Simulation summary

At the r2SCAN level, RhNa₂P₂ (P4/mbm) shows a conventional cell volume of 170.3 Å³, a number of atoms in the cell of 10 and a volume per atom of 17.03 Å³.
At the r2SCAN+U level, TiFe₃Li₄O₈ (C2/m) shows a conventional cell volume of 294.7 Å³, a number of formula units Z of 2 and a volume per atom of 9.210 Å³.
According to HSE06, Chevrel-phase Mo₃Te₄ has a conventional cell volume (hexagonal axes, Z = 6) of 1082 Å³ and a volume per atom of 25.76 Å³.
At the PBEsol level, Zn₃CaSe₃Te (R3m) shows a conventional cell volume (hexagonal axes) of 636.2 Å³ and a number of atoms in the cell of 24.
At the r2SCAN+rVV10 level, nitinol (Cmcm) shows a conventional cell volume (16 atoms) of 213.4 Å³.
At the r2SCAN level, Ni₃Co₂₃ (P4̄3m) shows a conventional cell volume of 568.4 Å³ and a number of formula units Z of 2.
At the r2SCAN level, Ca2Pd3Si5 (Ibam) shows a conventional cell volume of 688.8 Å³ and a number of formula units Z of 4.
At the r2SCAN level, Sc3NiPd2Al3 (P-62m) shows a conventional cell volume (9 atoms) of 152.1 Å³.
According to PBEsol, PtGeSb (P21/c) has a conventional cell volume (12 atoms) of 242.9 Å³.
At the PBEsol level, Ga₂AuAlBa (Imm2) shows a conventional cell volume (10 atoms) of 219.6 Å³ and a volume per atom of 21.96 Å³.
At the PBEsol level, BiLa₂ (I4/mmm) shows a conventional cell volume of 392.6 Å³ and a number of formula units Z of 4.
At the r2SCAN level, Ni₈HfY₃ (R3m) shows a conventional cell volume (hexagonal axes) of 526.7 Å³, a number of atoms in the cell of 36 and a volume per atom of 14.63 Å³.
At the PBEsol level, Ir₆ZrHfB (F4̄3m) shows a conventional cell volume of 515.9 Å³ and a number of formula units Z of 4.
At the PBEsol level, Zn₃PCl₂I (Pm) shows a conventional cell volume of 177.8 Å³ and a number of atoms in the cell of 7.
At the PBE level, Cd₃CTe (Pmmm) shows a conventional cell volume (5 atoms) of 118.5 Å³.
According to SevenNet-0 (machine-learned potential), NbZrO₄ (P4̄m2) has a conventional cell volume (6 atoms) of 68.45 Å³.